Rb3AcNp2Te6 [C2/m] was studied in r²SCAN+rVV10 shifted to the HSE06 gap, where its calculated absorption onset relative to the band gap equals 0.51 eV, its energy at which direct absorption first reaches 10 per micrometre equals 2.47 eV, its direct optical absorption coefficient α at λ = 589 nm equals 0.00 per μm and its limiting efficiency of a 0.5-micrometre-thick solar cell based on the direct absorption spectrum equals 14.2 %.

Within r2SCAN meta-GGA, BaGeN2 [Cmce] is found to have an energy above the convex hull of 0.0 meV atom⁻¹, an E_coh of 4.56 eV atom⁻¹ and a density of 5.96 g/cm³.

a film of trigonal Sc2C(0001) on hexagonal GaN(11-20), fit 2 was studied in r²SCAN+rVV10, where its minimum interfacial distance equals 2.21 angstrom and its interfacial dipole shift equals -0.404 eV.

Within PBE0, the P_Si-V_Hf associate in hafnon (HfSiO4) (remark: P_Si–v_Hf(-5) may not be converged; P_Si–v_Hf can rearrange into a lower defect) is found to have a (3−/5−) thermodynamic transition level above the valence band edge of 6.95 eV.

Within r2SCAN meta-GGA, Pr2ZrS5 [Pnma] is found to have an ω_max of 347 cm^-1, a highest LO phonon frequency at Γ of 346 cm^-1, a mean phonon frequency of 198 cm^-1, a Debye temperature θD from the average phonon frequency of 380 K, a largest phonon band gap of 0 cm^-1 and a zero-point energy (ZPE) of 36.9 meV atom⁻¹.

Within r2SCAN meta-GGA, Sr4AgAuN [Cmcm] is found to have a Fermi-level density of states g(EF) in the presence of SOC of 0.46 per eV per atom.

Within MACE-MPA-0 (machine-learned potential), Bi2Pd [I4/mmm] (remark: without LO-TO splitting) is found to have a maximum zone-center phonon frequency (no LO-TO splitting) of 93 cm^-1.

Li2CaPuS4 [I-4m2] was studied in r2SCAN meta-GGA, where its occupation n_6d per Pu atom equals 2.5, its occupation n_5f per Pu atom equals 5.1, its normalized first moment of the occupied Pu 5f projected density of states about the VBM equals -1.15 eV, its occupation n_3p per S atom equals 4.9 and its normalized first moment of the occupied S 3p projected density of states about the VBM equals -1.73 eV.

Within r2SCAN meta-GGA, Ca6Al7 [R-3m] is found to have an atomic volume of 24 Å3/atom.

Within WC, La4GeSi3 [Pmm2] is found to have an electronic DOS in a window of about ±0.4 eV centered on the Fermi energy of 0.820 states/eV per atom.

Within r²SCAN+SOC, BaSr2Cu [R-3m] (remark: doubtful: it includes the strain energy of another functional's geometry) is found to have a ΔEf of 0.1 eV atom⁻¹.

Within r2SCAN meta-GGA, FeN [I4/mmm] is found to have an electronic DOS in a window of about ±0.4 eV centered on the Fermi energy of 0.750 states/eV per atom and a highest spin moment of any atom of 3.223 Bohr magnetons.

Within r2SCAN meta-GGA, RbCa2Th2Ti4VO16 [P-1] is found to have a ΔEf of -3.4 eV atom⁻¹.

Within r²SCAN+U, MoF3 [R-3c] (at 300 K) is found to have a lattice thermal conductivity along the a axis of 7.3 W/(m K), a κph ∥ b of 7.3 W/(m K) and a κ_lat (c axis) of 13 W/(m K).

stronalsite (Na2SrAl4Si4O16) was studied in r2SCAN meta-GGA, where its Na-site Vzz equals 1.11 ×10²¹ V/m², its ηQ(Na) equals 0.65, its magnitude of CQ(Na) equals 2.79 MHz, its highest NQR transition frequency for Na equals 1.49 MHz, its Sr-site Vzz equals 4.92 ×10²¹ V/m² and its ηQ(Sr) equals 0.12.

Within r2SCAN meta-GGA, PdSnS4 [P2/m] is found to have an Eg (r2SCAN, no SOC) of 0.52 eV.

Within r2SCAN meta-GGA, VCoRhGa [F-43m] is found to have a B0 of 213 GPa.

Within DFT (PBEsol), the Rh8Sn (001) surface [I4/mmm] (3.8 Å film) is found to have an electronic DOS in a window of about ±0.2 eV centered on the Fermi energy of 2.107 states/eV per atom.

Within r²SCAN+SOC, PdC10N2H10I2 [C2/m] is found to have a spin splitting of the valence band of 0.00 meV, a valence-band spin-splitting coefficient α of 0.00 eV Å, a spin splitting ΔCB of 0.00 meV and a conduction-band spin-splitting constant α of 0.00 eV Å.

Within r2SCAN meta-GGA, ScAu6In [C2/m] is found to have an interband ε2 at 3 eV of 13 and an interband ε2 at 5 eV of 5.9.

Within r²SCAN+rVV10, K3LaNd2Te6 [C2/m] is found to have a hole effective mass along [010] of 0.46 m0, an a-axis hole effective mass of 0.46 m0 and a hole effective mass perpendicular to the ab plane of 2.1 m0.

Within r²SCAN+U, the Sr3ScCrO6 (11-20) surface [R-3c] (terminated by 2 Sr, with 2 O beneath) is found to have a filled surface-state level above Ev of 0.13 eV and a mean in-plane tensile surface stress of 1.1 N/m.

β-TlB3O5 was studied in r2SCAN meta-GGA, where its occupation n_6s per Tl atom equals 1.9, its normalized first moment of the occupied Tl 6s projected density of states about the VBM equals -2.44 eV, its occupation n_6p per Tl atom equals 0.5, its normalized first moment of the occupied Tl 6p projected density of states about the VBM equals -2.51 eV, its occupation n_2p per B atom equals 1.1 and its normalized first moment of the occupied B 2p projected density of states about the VBM equals -5.40 eV.

HfNiCuSi2 [I-4m2] was studied in HSE06 hybrid DFT, where its electronic DOS in a window of about ±0.2 eV centered on the Fermi energy equals 0.182 states/eV per atom, its VRH shear modulus G equals 90.83 GPa, its VRH Young's modulus equals 231.8 GPa, its elastic stiffness coefficient c11 equals 259.3 GPa, its elastic stiffness coefficient c12 equals 117.4 GPa and its elastic stiffness coefficient c13 equals 129.3 GPa.

The Bi_Si-C_Si associate in diamond cubic Si was studied in r2SCAN meta-GGA, where its binding energy for (Bi_Si-C_Si)^{•} formed from Bi_Si^{•} + C_Si^{×} (positive if bound) equals 0.04 eV.

Na2LiUO4 [I4/mmm] was studied in r²SCAN+U, where its energy above the convex hull equals 24 meV atom⁻¹ and its density equals 5.68 g/cm³.

Au3Ba on an a-HfO2 substrate was studied in r2SCAN meta-GGA (remark: a learned potential made the glass; this method failed a lab check: effective work function on HfO₂), where its WF_eff equals 3.52 eV.

Pb3Cu3(PO4)4 [C2/c] was studied in r²SCAN+U, where its absolute local spin moment on Cu including SOC equals 0.74 Bohr magnetons and its net spin moment with SOC equals 1.00 μB per formula unit.

AgSCl [Cm] was studied in r²SCAN+rVV10, where its energy above the convex hull equals 63 meV atom⁻¹, its E_coh equals 2.91 eV atom⁻¹ and its density equals 4.28 g/cm³.

Ni2RhTe6 [P-31m] was studied in r²SCAN+rVV10, where its occupation n_3d per Ni atom equals 8.8, its occupied Ni 3d band centre relative to EF equals -2.54 eV, its occupation n_4d per Rh atom equals 8.3, its occupied Rh 4d band centre relative to EF equals -2.87 eV, its occupation n_5s per Te atom equals 1.9 and its occupied Te 5s band centre relative to EF equals -11.72 eV.

InAl5As4P2 [P3m1] was studied in r2SCAN meta-GGA, where its θD^el equals 397.0 K.

Within r²SCAN with HSE06 band edges, Li_i in xenotime YPO4 (in the growth that favours it most) (remark: further charges may be stable) is found to have a formation energy E_f of the defect with charge +1 for a Fermi level at the top of the valence band of -3.25 eV.